Calculations on CaIrP in Pmc21 with r2SCAN yield an atomic volume of 19.4 Å³/atom. With r2SCAN+rVV10, we obtain for K₂FeGeTe₄ in I4̄2m (-1% uniaxial strain along [001]) an atomic volume of 31.5 Å³/atom.